Simulation summary

We ran r²SCAN on Co<sub>11</sub>Nd<sub>3</sub>B<sub>4</sub> in P6/mmm and found that its B local moment (4f moments not included) is -0.03 μB. We ran r²SCAN on Co<sub>11</sub>Ho<sub>3</sub>B<sub>4</sub> in P6/mmm and found that its B local moment (4f moments not included) is -0.03 μB.